SrCaHf2O6 (#44) by GGA-PBEsol → volume 13.1 Å³/atom